orthorhombic Ba(H$_2$PO$_4$)$_2$ | r²SCAN shifted to the HSE06 gap | refractive index at 589 nm (along a) 1.61 | refractive index at 589 nm (along b) 1.56 | refractive index at 589 nm (along c) 1.58
Ta$_4$NbWC$_3$ (tantalum niobium tungsten carbide) (P3m1) | r²SCAN+SOC | energy of formation -0.61 eV per atom
Ag$_2$CdSiSe$_4$ (I$\bar{4}$2m) | r²SCAN+rVV10 and r²SCAN (remark: signs depend on the cell's orientation) | piezoelectric strain coefficient (d14) -16.6 pC/N | piezoelectric strain coefficient (d36) -10.3 pC/N
SiP6SeCl2 (P21/c), gap: HSE06, wavelength: 589, thickness: 500 | r²SCAN with independent particles and HSE06's gap, at long wavelengths | long-wave refractive index by independent particles 2.69 | long-wave birefringence by independent particles 0.576
La$_6$BiSb$_3$Te$_2$ (C2/m) | r²SCAN+rVV10 | states at the Fermi level 0.38 per eV per atom
HMnOF (Cmc2$_1$) | PBEsol+DMFT | largest lasting moment of a d shell in the paramagnet 4.889 μB | largest instantaneous moment of a d shell 4.900 μB
Ta$_3$VSe$_8$ (tantalum vanadium selenide) (R$\bar{3}$m) | r²SCAN+rVV10 | nearest neighbours (V–Se) 2.56 Å | nearest neighbours (Ta–Se) 2.58 Å
intermetallic AgSn (P2$_1$/m) | r2SCAN | volume 22.0 Å³ per atom
RbNaTl2Cl4 (P2/m) | r²SCAN+rVV10 | volume 30.4 Å³ per atom
intermetallic Sr$_3$Zn$_3$Ga(010) (P$\bar{1}$), 11.1 Å thin film | HSE06 | calculated band gap 0.00 eV
La$_2$Ir$_3$AuGe$_4$ (lanthanum iridium gold germanide) (P$\bar{4}$m2) | r2SCAN | volume 19.3 Å³ per atom
In4Ga3P3As4 (R3m), at 1.5 GPa | HSE06 | calculated smallest direct gap 0.873 eV
Ni8ZnSi2 (Immm) | r2SCAN | unscreened plasma energy of free electrons 3.60 eV | least unscreened plasma energy over polarisations 3.08 eV | lowest plasmon 17.36 eV | plasmonic quality −ε1/ε2 at 633 nm 0.59 | sunlight absorbed by an opaque piece 35 % | daylight through a 10 nm film 27 %
LiNi$_3$Si (lithium nickel silicide) (Cmcm) | r2SCAN | absorption of a small sphere in water (400 to 700 nm) 22 μm²/μm³ | absorption of a small sphere in water (700 to 1350 nm) 6.3 μm²/μm³
intermetallic Sr$_3$Au$_2$In$_7$ (R$\bar{3}$m) | r2SCAN | permittivity at 633 nm (ε1) -14 | permittivity at 633 nm (ε2) 16
GaAsSSe3 (P1) | PET-MAD-S 1.6 (machine-learned potential) | lowest optical phonon at the zone centre (negative if imaginary) 54.37 cm⁻¹